Simulation summary

## Sn₂AuBa₂ (space group C2/m, no. 12)
DFT (r2SCAN) results
energy above hull: 36 meV/atom
cohesive energy: 3.59 eV/atom
states at Fermi level: 0.65 per eV per atom
unenhanced Sommerfeld coefficient: 7.70 mJ/(mol K²)
density: 6.76 g/cm³
formation energy with spin-orbit coupling: -0.792 eV/atom

## Sn₆LaSr (space group R-3m, no. 166)
DFT (r2SCAN) results
energy above hull: 47 meV/atom
cohesive energy: 3.62 eV/atom
states at Fermi level: 0.52 per eV per atom
unenhanced Sommerfeld coefficient: 9.92 mJ/(mol K²)
density: 6.84 g/cm³
formation energy with spin-orbit coupling: -0.460 eV/atom

## Hf₄BN₂ (space group Cmcm, no. 63)
DFT (r2SCAN) results
energy above hull: 57 meV/atom
cohesive energy: 7.22 eV/atom
states at Fermi level: 0.28 per eV per atom
unenhanced Sommerfeld coefficient: 4.62 mJ/(mol K²)
density: 13.14 g/cm³
formation energy with spin-orbit coupling: -1.333 eV/atom

## Mg₂Sc₆CS (space group Fm-3m, no. 225)
DFT (r2SCAN) results
energy above hull: 2 meV/atom
cohesive energy: 4.46 eV/atom
states at Fermi level: 0.71 per eV per atom
unenhanced Sommerfeld coefficient: 16.7 mJ/(mol K²)
density: 2.81 g/cm³

## hafnium aluminum zirconium titanium oxide glass (Al/(Hf+Al+Zr+Ti) = 0.26, Zr/(Hf+Al+Zr+Ti) = 0.22, Ti/(Hf+Al+Zr+Ti) = 0.07)
r2SCAN+rVV10 results
remark: a learned potential made the glass
vibrational entropy at 300 K: 2.16 k_B per atom
zero-point energy: 73.7 meV/atom

## CoAu₂MgC (space group P4/mmm, no. 123), on the lattice of MgRh2CoC
PBEsol+DMFT results
electronic heat capacity coefficient γ: 12.550 mJ/(mol K²)

## ZrF4 (space group P21/c)
DFT (r2SCAN) results
isochoric heat capacity (50 K): 12.5 J/(mol K)
isochoric heat capacity (100 K): 42.5 J/(mol K)
isochoric heat capacity (200 K): 84.0 J/(mol K)
isochoric heat capacity (298 K): 102.5 J/(mol K)
isochoric heat capacity (600 K): 118.5 J/(mol K)
isochoric heat capacity (1000 K): 122.5 J/(mol K)
observed: ZrF4 (β, monoclinic, C2/c): heat capacity = 24.79 cal/(mol K) (single crystal, 298.15 K)

## barium tin oxide (BaSnO₃) (space group Cmcm, no. 63)
PET-OMAD-S (machine-learned potential) results
lowest optical phonon at the zone centre (negative if imaginary): 74.00 cm⁻¹
mean linear thermal expansion coefficient at 300 K: 9.548 10⁻⁶/K
mean Grüneisen parameter at 300 K: 1.472
heat capacity at constant pressure at 300 K: 105.60 J/(mol K)
entropy at 298.15 K: 118.45 J/(mol K)
observed: BaSnO3 (phase not stated): linear thermal expansion coefficient = 9.3 10⁻⁶/K (mean coefficient, undoped, dilatometry)

## K₄FrF₅ (space group C2/m, no. 12)
DFT (r2SCAN) results
isochoric heat capacity (50 K): 87 J/(mol K)
isochoric heat capacity (100 K): 173 J/(mol K)
isochoric heat capacity (200 K): 225 J/(mol K)
isochoric heat capacity (298 K): 238 J/(mol K)
isochoric heat capacity (600 K): 246 J/(mol K)
isochoric heat capacity (1000 K): 248 J/(mol K)

## Al₂Mg (space group I4₁/amd, no. 141)
DFT (r2SCAN) results
energy above hull: 35 meV/atom
cohesive energy: 2.94 eV/atom
states at Fermi level: 0.39 per eV per atom
unenhanced Sommerfeld coefficient: 2.76 mJ/(mol K²)
density: 2.43 g/cm³

## Al₃AuLa₃Ge₂ (space group P-62m, no. 189)
DFT (r2SCAN) results
energy above hull: 83 meV/atom
cohesive energy: 4.49 eV/atom
states at Fermi level: 0.48 per eV per atom
unenhanced Sommerfeld coefficient: 10.17 mJ/(mol K²)
density: 6.66 g/cm³
formation energy with spin-orbit coupling: -0.754 eV/atom

## AgInW2O8 (space group P2/c)
DFT (r2SCAN) results
isochoric heat capacity (50 K): 49 J/(mol K)
isochoric heat capacity (100 K): 108 J/(mol K)
isochoric heat capacity (200 K): 184 J/(mol K)
isochoric heat capacity (298 K): 226 J/(mol K)
isochoric heat capacity (600 K): 275 J/(mol K)
isochoric heat capacity (1000 K): 289 J/(mol K)

## Ta2Ru5ZnB2 (space group P4/mbm)
DFT (r2SCAN) results
energy above hull: 0.0 meV/atom
cohesive energy: 6.62 eV/atom
states at Fermi level: 0.46 per eV per atom
unenhanced Sommerfeld coefficient: 10.8 mJ/(mol K²)
density: 12.48 g/cm³
formation energy with spin-orbit coupling: -0.497 eV/atom

## AuAg₂Ca₃ (space group Cmmm, no. 65)
DFT (r2SCAN) results
energy above hull: 31 meV/atom
cohesive energy: 3.03 eV/atom
states at Fermi level: 0.76 per eV per atom
unenhanced Sommerfeld coefficient: 10.80 mJ/(mol K²)
density: 6.02 g/cm³
formation energy with spin-orbit coupling: -0.467 eV/atom

## Ni₂PtCo₂ (space group C2/m, no. 12)
PBEsol+DMFT results
electronic heat capacity coefficient γ: 77.40 mJ/(mol K²)

## Ti2RhGa (space group F-43m)
DFT (r2SCAN) results
energy above hull: 54 meV/atom
cohesive energy: 5.06 eV/atom
states at Fermi level: 0.61 per eV per atom
unenhanced Sommerfeld coefficient: 5.76 mJ/(mol K²)
density: 7.44 g/cm³

## Mn2Co2RhIrAl2 (space group P-4m2)
DFT (r2SCAN) results
energy above hull: 74 meV/atom
cohesive energy: 5.03 eV/atom
states at Fermi level: 0.46 per eV per atom
unenhanced Sommerfeld coefficient: 8.80 mJ/(mol K²)
density: 9.47 g/cm³
formation energy with spin-orbit coupling: -0.571 eV/atom

## VCu₄Cl₆F (space group Cm, no. 8)
r2SCAN+U results
energy above hull: 130 meV/atom
states at Fermi level: 0.53 per eV per atom
unenhanced Sommerfeld coefficient: 15.0 mJ/(mol K²)
density: 3.51 g/cm³

## alpha-Ta5Si3 (space group I4/mcm)
DFT (r2SCAN) results
vibrational entropy (50 K): 16.0 J/(mol K)
vibrational entropy (100 K): 65.6 J/(mol K)
vibrational entropy (200 K): 155.2 J/(mol K)
vibrational entropy (298 K): 221.6 J/(mol K)
vibrational entropy (600 K): 352.0 J/(mol K)
vibrational entropy (1000 K): 452.0 J/(mol K)
observed: standard entropy = 280.75 J/(mol K) (298 K)

## PtVTi₂ (space group P4/mmm, no. 123)
DFT (r2SCAN) results
energy above hull: 54 meV/atom
cohesive energy: 5.52 eV/atom
states at Fermi level: 0.69 per eV per atom
unenhanced Sommerfeld coefficient: 6.48 mJ/(mol K²)
density: 9.23 g/cm³
formation energy with spin-orbit coupling: -0.582 eV/atom

## Zn₂PdSr (space group R-3m, no. 166)
DFT (r2SCAN) results
energy above hull: 17 meV/atom
cohesive energy: 2.68 eV/atom
states at Fermi level: 0.45 per eV per atom
unenhanced Sommerfeld coefficient: 4.24 mJ/(mol K²)
density: 6.05 g/cm³

## GaPd₂Tb (space group Pnma, no. 62)
DFT (r2SCAN) results
energy above hull: 0.0 meV/atom
states at Fermi level: 0.52 per eV per atom
unenhanced Sommerfeld coefficient: 4.92 mJ/(mol K²)
density: 10.07 g/cm³

## CaPdGa2 (space group Cmcm)
DFT (r2SCAN) results
energy above hull: 6 meV/atom
cohesive energy: 3.67 eV/atom
states at Fermi level: 0.41 per eV per atom
unenhanced Sommerfeld coefficient: 3.92 mJ/(mol K²)
density: 6.26 g/cm³

## Zn₁₁CuY (space group C2/m, no. 12)
DFT (r2SCAN) results
energy above hull: 9 meV/atom
cohesive energy: 2.09 eV/atom
states at Fermi level: 0.23 per eV per atom
unenhanced Sommerfeld coefficient: 7.2 mJ/(mol K²)
density: 7.49 g/cm³